DFT results

r²SCAN and r²SCAN+rVV10 run on BiInSe3 (space group Cmc21) (remark: signs depend on the cell's orientation) finished: clamped-ion electro-optic coefficient r33 = 1.16 pm/V, clamped-ion electro-optic coefficient r23 = 0.97 pm/V, clamped-ion electro-optic coefficient r13 = -0.09 pm/V, clamped-ion electro-optic coefficient r51 = -0.10 pm/V, clamped-ion electro-optic coefficient r42 = 0.76 pm/V
r²SCAN and r²SCAN+rVV10 run on triclinic SnAg2SrSeS3 (space group P1) (remark: signs depend on the cell's orientation) finished: clamped-ion electro-optic coefficient r43 = -0.78 pm/V, clamped-ion electro-optic coefficient r32 = -0.67 pm/V, clamped-ion electro-optic coefficient r53 = -0.20 pm/V, clamped-ion electro-optic coefficient r11 = 0.27 pm/V, clamped-ion electro-optic coefficient r62 = -0.31 pm/V, clamped-ion electro-optic coefficient r22 = 0.19 pm/V
r2SCAN meta-GGA run on tetragonal ZrHf2GeO8 (space group I-42m) (remark: signs depend on the cell's orientation) finished: clamped-ion electro-optic coefficient r41 = -0.50 pm/V, clamped-ion electro-optic coefficient r63 = -0.47 pm/V
r2SCAN meta-GGA run on trigonal LaScMoO6 (lanthanum scandium molybdenum oxide) (space group P312) (remark: signs depend on the cell's orientation) finished: clamped-ion electro-optic coefficient r22 = 0.45 pm/V, clamped-ion electro-optic coefficient r41 = 0.00 pm/V
r2SCAN meta-GGA run on MgCd2O3 (space group Cc) (remark: signs depend on the cell's orientation) finished: clamped-ion electro-optic coefficient r33 = 5.88 pm/V, clamped-ion electro-optic coefficient r62 = 3.10 pm/V, clamped-ion electro-optic coefficient r21 = 3.13 pm/V, clamped-ion electro-optic coefficient r11 = -2.81 pm/V, clamped-ion electro-optic coefficient r51 = -2.00 pm/V, clamped-ion electro-optic coefficient r13 = -1.97 pm/V
r2SCAN meta-GGA run on hexagonal La3WO9B (space group P63) (remark: signs depend on the cell's orientation) finished: clamped-ion electro-optic coefficient r33 = 0.18 pm/V, clamped-ion electro-optic coefficient r13 = -0.11 pm/V, clamped-ion electro-optic coefficient r51 = -0.11 pm/V, clamped-ion electro-optic coefficient r41 = 0.00 pm/V
r2SCAN meta-GGA run on orthorhombic BeKPO4 (space group Pna21) (remark: signs depend on the cell's orientation) finished: clamped-ion electro-optic coefficient r42 = -0.38 pm/V, clamped-ion electro-optic coefficient r23 = -0.38 pm/V, clamped-ion electro-optic coefficient r13 = 0.00 pm/V, clamped-ion electro-optic coefficient r33 = 0.31 pm/V, clamped-ion electro-optic coefficient r51 = 0.00 pm/V
r2SCAN meta-GGA run on Ag2AlSbS4 (space group P1) (remark: signs depend on the cell's orientation) finished: clamped-ion electro-optic coefficient r52 = -2.26 pm/V, clamped-ion electro-optic coefficient r63 = -2.40 pm/V, clamped-ion electro-optic coefficient r11 = -2.65 pm/V, clamped-ion electro-optic coefficient r62 = -1.01 pm/V, clamped-ion electro-optic coefficient r53 = -0.19 pm/V, clamped-ion electro-optic coefficient r23 = -0.72 pm/V
r2SCAN meta-GGA run on tetragonal MgAg2GeS4 (space group I-4) (remark: signs depend on the cell's orientation) finished: clamped-ion electro-optic coefficient r41 = -1.25 pm/V, clamped-ion electro-optic coefficient r63 = -1.20 pm/V, clamped-ion electro-optic coefficient r51 = 0.50 pm/V, clamped-ion electro-optic coefficient r13 = 0.48 pm/V
r²SCAN and r²SCAN+rVV10 run on rhombohedral Ba6AsP3 (space group R3) (remark: signs depend on the cell's orientation) finished: clamped-ion electro-optic coefficient r13 = 0.19 pm/V, clamped-ion electro-optic coefficient r33 = 0.35 pm/V, clamped-ion electro-optic coefficient r51 = 0.17 pm/V, clamped-ion electro-optic coefficient r22 = 0.15 pm/V, clamped-ion electro-optic coefficient r41 = 0.00 pm/V, clamped-ion electro-optic coefficient r11 = 0.06 pm/V
r2SCAN meta-GGA run on orthorhombic BaLaGaO4 (barium lanthanum gallium oxide) (space group P212121) (remark: signs depend on the cell's orientation) finished: clamped-ion electro-optic coefficient r52 = 0.18 pm/V, clamped-ion electro-optic coefficient r63 = 0.18 pm/V, clamped-ion electro-optic coefficient r41 = 0.17 pm/V
r²SCAN and r²SCAN+rVV10 run on cubic SiAs4Se8 (space group F-43m) (remark: signs depend on the cell's orientation) finished: clamped-ion electro-optic coefficient r41 = 0.57 pm/V
r²SCAN and r²SCAN+rVV10 run on In3AsP2 (space group Cc) (remark: signs depend on the cell's orientation) finished: clamped-ion electro-optic coefficient r33 = 4.40 pm/V, clamped-ion electro-optic coefficient r21 = 3.09 pm/V, clamped-ion electro-optic coefficient r62 = 3.09 pm/V, clamped-ion electro-optic coefficient r11 = -3.09 pm/V, clamped-ion electro-optic coefficient r42 = -2.20 pm/V, clamped-ion electro-optic coefficient r23 = -2.20 pm/V
r2SCAN meta-GGA run on BeGeAsP (space group Cc) (remark: signs depend on the cell's orientation) finished: clamped-ion electro-optic coefficient r23 = -1.44 pm/V, clamped-ion electro-optic coefficient r13 = 1.45 pm/V, clamped-ion electro-optic coefficient r42 = -1.45 pm/V, clamped-ion electro-optic coefficient r51 = 1.45 pm/V, clamped-ion electro-optic coefficient r11 = -0.66 pm/V, clamped-ion electro-optic coefficient r62 = 0.06 pm/V
r2SCAN meta-GGA run on cubic RhIn7GeO8 (space group F-43m) (remark: signs depend on the cell's orientation) finished: clamped-ion electro-optic coefficient r41 = -3.78 pm/V
r²SCAN and r²SCAN+rVV10 run on monoclinic Al2Ag2Te3Se (space group C2) (remark: signs depend on the cell's orientation) finished: clamped-ion electro-optic coefficient r43 = -2.23 pm/V, clamped-ion electro-optic coefficient r32 = -2.25 pm/V, clamped-ion electro-optic coefficient r63 = -1.74 pm/V, clamped-ion electro-optic coefficient r12 = 1.65 pm/V, clamped-ion electro-optic coefficient r52 = -1.74 pm/V, clamped-ion electro-optic coefficient r61 = 1.61 pm/V
r2SCAN meta-GGA run on orthorhombic Ca3ZnO4 (calcium zinc oxide) (space group Pmn21) (remark: signs depend on the cell's orientation) finished: clamped-ion electro-optic coefficient r33 = -1.09 pm/V, clamped-ion electro-optic coefficient r13 = -0.02 pm/V, clamped-ion electro-optic coefficient r23 = -0.03 pm/V, clamped-ion electro-optic coefficient r42 = -0.03 pm/V, clamped-ion electro-optic coefficient r51 = -0.02 pm/V
r2SCAN meta-GGA run on Ba2In2O5 (space group Ima2) (remark: signs depend on the cell's orientation) finished: clamped-ion electro-optic coefficient r33 = 0.18 pm/V, clamped-ion electro-optic coefficient r13 = 0.44 pm/V, clamped-ion electro-optic coefficient r51 = 0.48 pm/V, clamped-ion electro-optic coefficient r23 = 0.11 pm/V, clamped-ion electro-optic coefficient r42 = 0.12 pm/V
r²SCAN and r²SCAN+rVV10 run on LaInGeS4 (space group P21) (remark: signs depend on the cell's orientation) finished: clamped-ion electro-optic coefficient r32 = -0.83 pm/V, clamped-ion electro-optic coefficient r22 = 0.75 pm/V, clamped-ion electro-optic coefficient r12 = -0.54 pm/V, clamped-ion electro-optic coefficient r61 = -0.60 pm/V, clamped-ion electro-optic coefficient r52 = 0.49 pm/V, clamped-ion electro-optic coefficient r43 = -0.96 pm/V
r2SCAN meta-GGA run on monoclinic SrGeS2 (space group Pm) (remark: signs depend on the cell's orientation) finished: clamped-ion electro-optic coefficient r62 = 12.5 pm/V, clamped-ion electro-optic coefficient r11 = 4.19 pm/V, clamped-ion electro-optic coefficient r42 = 3.09 pm/V, clamped-ion electro-optic coefficient r21 = 8.87 pm/V, clamped-ion electro-optic coefficient r31 = -1.26 pm/V, clamped-ion electro-optic coefficient r51 = 1.37 pm/V
r2SCAN meta-GGA run on SrGaSbO (space group P63mc) (remark: signs depend on the cell's orientation) finished: clamped-ion electro-optic coefficient r51 = 0.53 pm/V, clamped-ion electro-optic coefficient r33 = 0.85 pm/V, clamped-ion electro-optic coefficient r13 = 0.28 pm/V
r2SCAN meta-GGA run on stannite CuZn2InS4 (space group I-42m) (remark: signs depend on the cell's orientation) finished: clamped-ion electro-optic coefficient r63 = -0.47 pm/V, clamped-ion electro-optic coefficient r41 = -0.48 pm/V
r2SCAN meta-GGA run on monoclinic CsSiP2O7F (space group P21) (remark: signs depend on the cell's orientation) finished: clamped-ion electro-optic coefficient r22 = -0.31 pm/V, clamped-ion electro-optic coefficient r43 = 0.26 pm/V, clamped-ion electro-optic coefficient r61 = 0.12 pm/V, clamped-ion electro-optic coefficient r32 = 0.25 pm/V, clamped-ion electro-optic coefficient r12 = 0.11 pm/V, clamped-ion electro-optic coefficient r63 = 0.04 pm/V
r2SCAN meta-GGA run on Ga2S3 (space group Imm2) (remark: signs depend on the cell's orientation) finished: clamped-ion electro-optic coefficient r51 = 1.98 pm/V, clamped-ion electro-optic coefficient r23 = -2.55 pm/V, clamped-ion electro-optic coefficient r42 = -2.68 pm/V, clamped-ion electro-optic coefficient r13 = 1.90 pm/V, clamped-ion electro-optic coefficient r33 = 0.66 pm/V
r²SCAN and r²SCAN+rVV10 run on monoclinic AuBrF6 (space group P21) (remark: signs depend on the cell's orientation) finished: clamped-ion electro-optic coefficient r12 = 1.64 pm/V, clamped-ion electro-optic coefficient r32 = 1.16 pm/V, clamped-ion electro-optic coefficient r43 = 0.82 pm/V, clamped-ion electro-optic coefficient r63 = -0.69 pm/V, clamped-ion electro-optic coefficient r61 = 1.07 pm/V, clamped-ion electro-optic coefficient r22 = 1.03 pm/V
r²SCAN and r²SCAN+rVV10 run on BaAg2HfS4 (space group I222) (remark: signs depend on the cell's orientation) finished: clamped-ion electro-optic coefficient r52 = -1.05 pm/V, clamped-ion electro-optic coefficient r41 = -1.07 pm/V, clamped-ion electro-optic coefficient r63 = -0.99 pm/V